First-principles data

yttrium vanadate (space group I4₁/amd, No. 141), (1 1 0) face by the study of adsorption in HSE06+D4 (starting from r2SCAN's structures) => adsorption energy of OH by HSE06+D4 1.96 eV